Within r2SCAN+rVV10, LiZnPS₄ [P4̄2c, no. 112] is found to have an energy above competing phases of 9 meV/atom.

Within HSE06, of the electrons alone, at long wavelengths, LiCuTa₂O₆ [R3, no. 146] is found to have a birefringence of 0.015 and a refractive index of 2.240.

ZrTiGeO₆ [P312, no. 149] was studied in DFT (r2SCAN), where its static permittivity equals 44.7.

Within r2SCAN+rVV10, VOF [P2₁/c, no. 14] (remark: the magnetic order is undecided) is found to have a net moment of 0.67 μB per atom.

AlGeSe [P2/m, no. 10] was studied in HSE06+D3, where its theoretical band gap equals 1.27 eV.

AgBr₈ [C2/m, no. 12] was studied in vdW-DF3-opt2, where its density equals 4.67 g/cm³, its energy above competing phases equals 15 meV/atom and its states at Fermi level equals 0.37 per eV per atom.

Within PET-OMAD-S (machine-learned potential), Rb₃As [P6₃/mmc, no. 194] is found to have a bulk modulus of 11 GPa.

Sc2NCl [P63/mmc] was studied in r2SCAN+rVV10, where its net moment equals 0.00 μB per atom.

Sr2MnScO6 [Fm-3m] was studied in DFT (r2SCAN), where its theoretical band gap equals 0.00 eV.

Within DFT (r2SCAN), LiSbO₃ [Pnna, no. 52] is found to have an energy of formation of -1.85 eV per atom.

Ru4AlSi3 [Im-3m] was studied in DFT (PBEsol), where its density of states within about 0.4 eV of the Fermi level equals 0.248 states/eV per atom, its shear modulus (Hill average) equals 123.5 GPa, its Young's modulus (Hill average) equals 321.0 GPa, its highest zone-centre vibration of the computed cell equals 375.4 cm⁻¹, its Poisson's ratio (Hill average) equals 0.299 and its longitudinal speed of sound in a polycrystal equals 7.070 km/s.

Within DFT-LDA, Al2PAs [I-42d] is found to have a lowest optical phonon at the zone centre (negative if imaginary) of 107.1 cm⁻¹.

Within the Bethe-Salpeter equation (on r2SCAN's bands), K₂SiP₂ [Ibam, no. 72] is found to have a binding energy of the lowest singlet exciton by the Bethe-Salpeter equation of 0.640 eV, a separation of the lowest singlet from the first that isn't dark of 0.000 meV and a height of the lowest singlet exciton above the lowest triplet of 155.1 meV.

The (010) surface of YSc2In2N5 [Imm2] (7.0 Å film) was studied in DFT (PBE), where its surface ionization energy equals 3.92 eV.

YC₂ [C2/m, no. 12] was studied in DFT (r2SCAN), where its density equals 4.73 g/cm³, its energy above competing phases equals 33 meV/atom, its cohesive energy equals 6.83 eV/atom and its states at Fermi level equals 0.09 per eV per atom. As measured, YC2 (I4/mmm) has a density of 4.58 g/cm³ (X-ray density). As measured, YC2 (tetragonal, I4/mmm) has a cohesive energy of 6.81 eV per atom (atomization energy from thermochemical data at 298 K).

Ca₂Mn₂AsF₅ [I4mm, no. 107] was studied in r2SCAN+U, where its density equals 3.81 g/cm³.